Calculated properties

formula; symmetry; theory; result
CrSiS3; R-3; r²SCAN+rVV10; cell volume (hexagonal axes, 30 atoms) 567.0 Å³
V4O7; P-1; r²SCAN+U; "cell volume 222.9 Å³; number of atoms in the cell 22"